{"compound": "Sn5SSe4", "space_group": "C2/m", "system": "(100) surface, 12.1 Å film", "method": "PBEsol", "surface electron affinity [eV]": 4.16}
{"compound": "Ba2AgBi", "space_group": "Fm-3m, No. 225", "method": "r2SCAN+rVV10", "CBM effective mass [m0]": 0.16}
{"compound": "SrMnN2", "space_group": "P21/c, No. 14", "system": "600 K", "method": "r2SCAN", "κL [W m-1 K-1]": 1.4, "isotope-pure lattice thermal conductivity (LTC) [W m-1 K-1]": 1.4, "κL at 100 nm grain size [W m-1 K-1]": 1.3, "phonon thermal diffusivity Dph [mm²/s]": 0.54, "constant-volume heat capacity [MJ/(m³ K)]": 2.69, "specific-heat-weighted anharmonic phonon linewidth in percent of frequency": 7.0}
{"compound": "BaErCuSe3", "space_group": "Cmcm, No. 63", "method": "r2SCAN+rVV10 shifted to the HSE06 gap", "a-axis refractive index at 589 nm": 2.79, "b-axis refractive index at 589 nm": 2.70, "nc(589 nm)": 2.78}